## C₂H₆O₆ (#14)
vdW-DF-cx results
remark: doubtful: it relaxed to a cell whose proportions differ from the given one's by over 8%
direction-averaged hole mass m_h (harmonic mean): 1.647 m0

## Li2CdGeO4 (Pmn21)
r2SCAN results
B_0: 83 GPa